Computed values

With r2SCAN with HSE06 band edges, we obtain for Mg on Y's site in M-YTaO4 [C2/c] (in the growth that favours it most) (remark: further charges may be stable) a formation energy with Fermi level in mid gap of 0.63 eV.
Calculations on F on the S site (F<sub>S</sub>) in trigonal Li<sub>4</sub>P<sub>2</sub>S<sub>6</sub> [P-3m1, No. 164] (site 6i at 0.44 0.56 0.75, in the growth that favours it most) with r2SCAN with HSE06 band edges (remark: further charges may be stable) yield a formation energy with Fermi level in mid gap of 1.25 eV.
With r2SCAN with HSE06 band edges, we obtain for O on the As site (O<sub>As</sub>) in tetragonal SrZnAsF [P4/nmm, No. 129] (in the growth that favours it most) (remark: further charges may be stable) a formation energy with Fermi level in mid gap of 1.70 eV.
Calculations on a missing Cd atom (V<sub>Cd</sub>) in tetragonal MgCdSi<sub>2</sub>As<sub>4</sub> [I-4, No. 82] (in the growth that favours it most) with r2SCAN with HSE06 band edges yield a formation energy with Fermi level in mid gap of 1.30 eV.
Calculations on H at an interstitial site (H<sub>i</sub>) in orthorhombic Dy<sub>2</sub>ZnS<sub>4</sub> [Pnma, No. 62] (in the growth that favours it most) with r2SCAN with HSE06 band edges (remark: further charges may be stable) yield a formation energy with Fermi level in mid gap of 1.40 eV.
With r2SCAN with HSE06 band edges, we obtain for Cr on the Sb site (Cr<sub>Sb</sub>) in cubic K<sub>2</sub>AgSb<sub>3</sub>O<sub>9</sub> [Pn-3, No. 201] (in the growth that favours it most) a formation energy with Fermi level in mid gap of 2.44 eV.
With r2SCAN with HSE06 band edges, we obtain for Cu on Zn's site in wurtzite-stannite Cu2ZnGeS4 [Pmn21] (in the growth that favours it most) a formation energy with Fermi level in mid gap of -0.03 eV.
With r2SCAN with HSE06 band edges, we obtain for H at an interstitial site (H<sub>i</sub>) in tetragonal Al<sub>2</sub>CS [P-4m2, No. 115] (in the growth that favours it most) a formation energy with Fermi level in mid gap of 0.05 eV.
With r2SCAN with HSE06 band edges, we obtain for Al on the Mg site (Al<sub>Mg</sub>) in tetragonal MgBeSn<sub>2</sub>P<sub>4</sub> [I-4, No. 82] (in the growth that favours it most) a formation energy with Fermi level in mid gap of 0.02 eV.
Calculations on H at an interstitial site (H<sub>i</sub>) in 6H-ZnS (in the growth that favours it most) with r2SCAN with HSE06 band edges yield a formation energy with Fermi level in mid gap of 2.06 eV.
With r2SCAN with HSE06 band edges, we obtain for H at an interstitial site (H<sub>i</sub>) in cubic Mg<sub>2</sub>C [Fm-3m, No. 225] (in the growth that favours it most) (remark: further charges may be stable) a formation energy with Fermi level in mid gap of 0.70 eV.
Calculations on F on O's site in C15H15NO8 [P-1] (site 2i at 0.05 0.11 0.1, in equilibrium with the phases into which the crystal would decompose) with r2SCAN+rVV10 with HSE06 band edges yield a formation energy with Fermi level in mid gap of 1.54 eV.
Calculations on N on the O site (N<sub>O</sub>) in trigonal Na<sub>14</sub>Cd<sub>2</sub>O<sub>9</sub> [P-3, No. 147] (site 6g at 0.04 0.69 0.66, in the growth that favours it most) with r2SCAN with HSE06 band edges yield a formation energy with Fermi level in mid gap of 3.08 eV.
With r2SCAN with HSE06 band edges, we obtain for Ga on the Ge site (Ga<sub>Ge</sub>) in monoclinic TlAlGeS<sub>3</sub> [P2<sub>1</sub>/m, No. 11] (in the growth that favours it most) a formation energy with Fermi level in mid gap of 0.70 eV.
Calculations on Si on the P site (Si<sub>P</sub>) in monoclinic Ba<sub>3</sub>SnP<sub>3</sub> [P2<sub>1</sub>/c, No. 14] (site 4e at 0.34 0.03 0.08, in the growth that favours it most) with r2SCAN+rVV10 with HSE06 band edges (remark: further charges may be stable) yield a formation energy with Fermi level in mid gap of 1.90 eV.
With r2SCAN with HSE06 band edges, we obtain for As on the Si site (As<sub>Si</sub>) in monoclinic AgGeSiP<sub>3</sub> [Cm, No. 8] (in the growth that favours it most) a formation energy with Fermi level in mid gap of 1.39 eV.
With r2SCAN with HSE06 band edges, we obtain for Mg on the La site (Mg<sub>La</sub>) in orthorhombic SrLaInO<sub>4</sub> [Pca2<sub>1</sub>, No. 29] (in the growth that favours it most) a formation energy with Fermi level in mid gap of 1.04 eV.
Calculations on Br vacancy in Rb3Sb2Br9 [P21/c] (site 4e at 0.18 0.7 0.61, in equilibrium with the phases into which the crystal would decompose) with r2SCAN+rVV10 with HSE06 band edges yield a formation energy with Fermi level in mid gap of 1.16 eV.
With r2SCAN with HSE06 band edges, we obtain for N on S's site in Ag2GaAlS4 [I-4] (in the growth that favours it most) a formation energy with Fermi level in mid gap of 2.37 eV.
Calculations on a missing Sr atom (V<sub>Sr</sub>) in orthorhombic Sr<sub>2</sub>Sn [Pnma, No. 62] (site 4c at 0.02 0.25 0.18, in the growth that favours it most) with r2SCAN with HSE06 band edges yield a formation energy with Fermi level in mid gap of 1.38 eV.
With r2SCAN+rVV10 with HSE06 band edges, we obtain for interstitial Te in BiSbTe3 [R3m] (in the growth that favours it most) (remark: further charges may be stable) a formation energy with Fermi level in mid gap of 1.78 eV.
With r2SCAN with HSE06 band edges, we obtain for a missing N atom (V<sub>N</sub>) in monoclinic Mg<sub>2</sub>NbN<sub>3</sub> [C2/c, No. 15] (site 8f at 0.16 0.43 0.07, in the growth that favours it most) (remark: further charges may be stable) a formation energy with Fermi level in mid gap of 0.72 eV.
With r2SCAN+rVV10 with HSE06 band edges, we obtain for Te on the Sb site (Te<sub>Sb</sub>) in monoclinic YSbS<sub>3</sub> [P2<sub>1</sub>/m, No. 11] (in the growth that favours it most) (remark: further charges may be stable) a formation energy with Fermi level in mid gap of 0.64 eV.
Calculations on H at an interstitial site (H<sub>i</sub>) in orthorhombic Zn<sub>2</sub>AlO<sub>2</sub>N [Cmc2<sub>1</sub>, No. 36] (in the growth that favours it most) with r2SCAN with HSE06 band edges yield a formation energy with Fermi level in mid gap of 0.68 eV.